Calculated properties

Within PET-MAD-S 1.6 (machine-learned potential), Cd6S5Se (P3m1) is found to have a cell volume (Z = 1) of 310.8 Å³ and a volume per atom of 25.90 Å³.

Within r2SCAN+D3, rock-salt cadmium monoxide is found to have a cell volume (8 atoms) of 103.0 Å³.

Within r2SCAN, Sc3In2Te6 (C2/m) is found to have a cell volume V (22 atoms) of 693.5 Å³.

Within r2SCAN+rVV10, LaNiC2 (lanthanum nickel dicarbide) (Amm2) is found to have a unit-cell volume (8 atoms) of 110.2 Å³.

Within SevenNet-0+D3(BJ) (machine-learned potential), CS2 (carbon bisulfide) (Pbcn) is found to have a cell volume of 347.0 Å³, a number of atoms in the cell of 12 and a volume per atom of 28.91 Å³.

CdCSe3 (R-3c) was studied in r2SCAN, where its volume of the unit cell (hexagonal axes, Z = 6) equals 708.2 Å³.

Within SCAN, CsRb2Au3Bi2 (R-3m) is found to have a unit-cell volume (hexagonal axes) of 845.1 Å³ and a number of formula units Z of 3.

KCrCl3 (Pnma) was studied in r2SCAN+rVV10, where its unit-cell volume (20 atoms) equals 466.4 Å³.

Within r2SCAN+rVV10, C20H22Ag2F12O4S4 (P-1) is found to have a unit cell volume of 689.3 Å³ and a number of atoms in the cell of 64.

Within PBE0, K2PdSe10 (Pbam) is found to have a unit cell volume (Z = 4) of 1624 Å³.

Within PET-OMAD-S (machine-learned potential), A-type Y2O3 (P-3m1) is found to have a unit-cell volume (Z = 1) of 66.17 Å³ and a volume per atom of 13.23 Å³.

Within rev-vdW-DF2, Cu3TaS3Te (R3m) is found to have a cell volume V (hexagonal axes, Z = 3) of 527.5 Å³ and a volume per atom of 21.98 Å³.